Simulation summary

CLi₂MnO₇P (space group P2₁/m) was studied in r2SCAN+U, where its electron effective mass m* equals 1.40 m_0.

AlCr₆Si (space group Pm3̄) was studied in DFT (r2SCAN), where its relative change in magnetic moment per unit volumetric strain, (dM/M)/(dV/V) equals 4.02 and its bulk modulus −V(∂P/∂V) equals 83.5 GPa.

AlBiIn₃P₃ (space group Pm) was studied in PET-OMAD-S (machine-learned potential), where its V/N equals 26.7 Å^3/atom.

IrPd₃Sc₂Si₄ (space group P4̄m2) was studied in DFT (r2SCAN) (remark: metallic, and in good metals electrons carry most of the heat), where its bulk-to-shear modulus ratio equals 3.13, its longitudinal speed of sound equals 5.61 km/s, its vt equals 2.65 km/s, its Debye sound velocity vD equals 2.99 km/s, its Debye temperature θD equals 353 K and its κ_min equals 0.96 W/(m·K).

AsRhSn (space group P2₁/c) was studied in DFT (r2SCAN), where its worst-axis ρ0λ equals 31.2 ×10⁻¹⁶ Ω m².

CuPt₅Y₆ (space group Immm) was studied in DFT (r2SCAN), where its L* value equals 73, its CIE 1976 a* coordinate equals 1, its b* value equals 15 and its chroma in the CIE L*a*b* colour space equals 15.

Within r2SCAN+rVV10, PdCoO₂(011̄2) with an Au(111) overlayer is found to have an ideal work of separation (W_sep) of 1.44 J m⁻², an interfacial work of adhesion (bounded above by 2γ of the metal) of 1.44 J m⁻², an equilibrium wetting angle θeq of 80 degrees and an interfacial distance of 2.10 Å.

AgF₂Na (space group C2/m) was studied in SevenNet-l3i5 (machine-learned potential), where its isotropic shear modulus μ (Hill approximation) equals 7.58 GPa, its Young's modulus E in the Hill approximation equals 21.28 GPa, its νH equals 0.404, its longitudinal sound speed in the polycrystalline material equals 3.301 km/s, its transverse sound velocity vt of the polycrystalline aggregate equals 1.325 km/s and its Debye temperature ΘD from the average sound velocity equals 176.5 K.

Within DFT (PBEsol), GaInO₇Zn₄ (space group P6₃/mmc) (+3% uniaxial deformation along [11̄00]) is found to have a lowest Γ-point phonon frequency excluding acoustic modes (imaginary reported as negative) of 24.78 cm⁻¹.

CdK₄O₁₂Pu₃ (space group Im3̄m) was studied in r2SCAN+U, where its formation energy equals -2.40 eV/atom.

Within hybrid DFT (HSE06), Cu₂F₉K₃Li (space group P3̄m1) is found to have a computed Eg^dir of 1.11 eV.

Within DFT (r2SCAN), Ca₂Ge₄Ir₃Zn (space group P4̄m2) is found to have a n(Ge 4p) per atom summed over filled states of 3.1 and an occupied Ge 4p band center relative to the Fermi level of -3.83 eV.

Within DFT (r2SCAN), BaO₂Pd (space group Cmcm) is found to have a G-modulus of 26.9 GPa, a Young's modulus of elasticity of 72.5 GPa, a ν of 0.35, a theoretical density of 6.02 g cm⁻³, a bulk modulus −V(∂P/∂V) of 72.3 GPa and a universal elastic anisotropy (AU) of 1.2.

Within DFT (r2SCAN), Ga₂RhY₂ (space group C2/m) is found to have a stiffness matrix element C44 of 54.0 GPa, a stiffness matrix element C55 of 46.2 GPa, a stiffness matrix element C66 of 51.8 GPa, a stiffness matrix element C15 of -8.3 GPa, a stiffness matrix element C25 of 10.6 GPa and a stiffness matrix element C35 of -1.9 GPa.

CsS₂V (space group C2/c) was studied in DFT (PBEsol), where its V/N equals 28.9 Å^3/atom.

F₂NaTl (space group P4/nmm) was studied in DFT (r2SCAN), where its r2SCAN gap without SOC equals 3.39 eV.